DFT results

At the PBEsol level, Ca2V3O8 (space group C2/m, monoclinic) (remark: doubtful) shows a cell volume V (26 atoms) of 299.9 Å³.